Computed values

r²SCAN+rVV10 with HSE06 band edges gives a H interstitial defect (H_i) in cubic ordered In0.75Al0.25As in P-43m a transition level (-/+) above Ev of 0.81 eV and a transition level (-/+) below Ec of 0.23 eV.

r²SCAN predicts that orthorhombic SrCuZn3 intermetallic in Cmcm has a Sr 4d partial density of states at the Fermi level per eV per Sr atom of 0.94, a Cu 3d partial density of states at the Fermi level per eV per Cu atom of 0.074 and a Zn 3d partial density of states at the Fermi level per eV per Zn atom of 0.007.

r²SCAN+rVV10 predicts that monoclinic cesium thallium mercury chloride CsTlHg2Cl6 in C2/c has an E above hull of 67 meV atom⁻¹, a cohesion energy of 2.44 eV per atom, a ρ_calc of 5.02 g/cc and a formation energy per atom including spin-orbit coupling of -1.175 eV per atom.

r²SCAN gives tetragonal Co3Zn4 intermetallic in I4/mmm a CIE 1976 lightness of 81, a color coordinate a* of -2, a b* value of 2 and a C* of 3.

PBEsol gives tetragonal MgCu2SiSe4 in I-42m a K0 of 68 GPa.

r²SCAN predicts that BaWN3 in P21/c has an E above hull of 37 meV atom⁻¹, a cohesion energy of 5.67 eV per atom, a ρ_calc of 7.19 g/cc and a formation energy per atom including spin-orbit coupling of -0.781 eV per atom.

r²SCAN gives monoclinic InSi3N5 in P21 a ΔHf of -0.87 eV per atom.

r²SCAN predicts that CaLaZn2Ga2 in P-3m1 has a modulus of the lanthanum nuclear quadrupole coupling e²Qq/h of 10.6 MHz, a max. NQR freq. (La) of 2.27 MHz, a Zn-site Vzz of 8.10 ×10²¹ V/m², a ηQ(Zn) of 0.00, a modulus of the zinc nuclear quadrupole coupling e²Qq/h of 23.9 MHz and a max. NQR freq. (Zn) of 7.16 MHz.